Crystal  Functional  Shortest interfacial contact distance [angstrom]  Interfacial dipole [eV]
Pd$_3$Sn(110) (Pm-3m)/CdS(110) (F-43m) interface  r2SCAN+rVV10  2.36  -0.36
Tb(10-10) (P6$_3$/mmc)/Ba$_2$SnO$_4$(001) (I4/mmm) interface  r2SCAN+rVV10  2.16  2.82